Simulation summary

IrTeI (P42/mmc) by r2SCAN+rVV10 => magnetic moment 0.00 μB per formula unit